First-principles data

At the r²SCAN level, SnV6Sb [Amm2, no. 38] shows a magnetisation of 0.024 T and a spin polarisation at Fermi level of -19 %.

According to r²SCAN, Ni3RhCu [P21/m] has a magnetisation of 0.61 T and a spin polarisation at Fermi level of -64 %.

According to r2SCAN+U, CuY2B4O10 [P21/c, no. 14] has a magnetisation of 0.075 T.

According to r²SCAN, HfFeCoB2 [I-4m2] has a magnetisation of 0.70 T and a spin polarisation at Fermi level of -16 %.

At the r2SCAN+U level, CsAg2PuBr6 [P-1] shows a magnetisation of 0.15 T.

According to r2SCAN+U, GaMoO3 [R-3] has a magnetisation of 0.00 T and a lead of parallel spins over the best other order of -314 meV per magnetic atom.

At the r2SCAN+rVV10 level, HfTa2Te6 [C2/m] shows a magnetisation of 0.029 T and a spin polarisation at Fermi level of -2 %.

At the r²SCAN level, Fr2MnFe(CN)6 [Fm-3m] shows a magnetisation of 0.20 T.

At the r²SCAN level, NiFe3B2 [Fmm2, no. 42] shows a magnetisation of 1.60 T and a spin polarisation at Fermi level of -43 %.

According to r²SCAN, PdRhNiV [I-4m2, no. 119] has a magnetisation of 0.046 T and a spin polarisation at Fermi level of -65 %.

According to r²SCAN, MnNi2Cu [I-4m2] has a magnetisation of 0.068 T and a spin polarisation at Fermi level of -39 %.

According to r²SCAN, LiCdF4 [P-1] has a magnetisation of 0.16 T.

According to r2SCAN+U, VCr2ScO6 [R3, no. 146] has a magnetisation of 0.23 T.

According to r²SCAN, Ni3Mn [Pmmm, no. 47] has a magnetisation of 1.45 T and a spin polarisation at Fermi level of -54 %. As measured, Ni3Mn (L1_2, Pm-3m) has a saturation magnetisation of 1 T.